{"formula": "Nb-Mo-Co compound Nb4Mo3Co2", "sg": "P-3m1, No. 164", "xc": "DFT-r2SCAN", "unit cell volume (9 atoms) [Å³]": 142.1}